With r2SCAN+rVV10, we obtain for tetragonal H6O2TiF6 [P4_12_12] a volume of the conventional unit cell of 562.2 Å³, a number of formula units Z of 4 and a volume per atom of 9.370 Å³.

With PET-OMat-S (machine-learned potential), we obtain for Al5N3As2 [I-4m2] a unit cell volume (20 atoms) of 294.7 Å³.